DFT results

Ti4In3 (P6/mmm) by PET-MAD-S 1.6 (machine-learned potential) → volume of the conventional unit cell (Z = 1) 131.4 Å³
K6Yb3P5S20 (C2/c) by BLYP → volume of the conventional unit cell 8680 Å³, number of atoms in the cell 272
potassium niobate (Pm3̄m, No. 221) by SevenNet-0 (machine-learned potential) → volume of the conventional unit cell (5 atoms) 66.82 Å³
ScInZr₂B₄ (Cmmm, No. 65) by HISS → volume of the conventional unit cell (Z = 2) 234.3 Å³
BaCu4Si2 (Cmmm) by r2SCAN → volume of the conventional unit cell (14 atoms) 250.6 Å³
Sr₂Pt₃O₈ (R3̄m, No. 166) by WC → volume of the conventional unit cell (hexagonal axes, 39 atoms) 555.9 Å³
RbHgAlF₆ (P312, No. 149) by HSE06 → volume of the conventional unit cell (9 atoms) 161.2 Å³
MgZrPt4Ga2 (Amm2) by PBEsol → volume of the conventional unit cell (Z = 2) 259.3 Å³
FeCo₅Pt₄ (Amm2, No. 38) by PET-OMat-S (machine-learned potential) → volume of the conventional unit cell 263.1 Å³, number of atoms in the cell 20
LiCuAg₃Zn₄ (Imm2, No. 44) by HSE06 → volume of the conventional unit cell 274.4 Å³, number of formula units Z 2, volume per atom 15.24 Å³
TcFe₆Ge (Cmmm, No. 65) by r2SCAN → volume of the conventional unit cell 794.9 Å³, number of atoms in the cell 64, volume per atom 12.42 Å³
CaHf₂Pt₃ (P4/mmm, No. 123) by N12 → volume of the conventional unit cell (6 atoms) 115.5 Å³, volume per atom 19.26 Å³